First-principles data

Formula & Space group & System & Method & ⟨ε$_⊥$⟩ [%] \\
\hline
SnGe4 & R3m & -0.8% uniaxial strain along [0001] & r2SCAN & 0.141 \\
hexagonal GaTe & - & under uniaxial strain of +2.4% in the [1$\bar{1}$00] direction & r²SCAN+D3(BJ) & -0.514 \\